Computed values

Compound & Space group & Method & Resistivity–mean free path product along the worst axis [×10⁻¹⁶ Ω m²] \\
\hline
HfZn$_{8}$ & I4/mmm & r2SCAN meta-GGA & 14.2 \\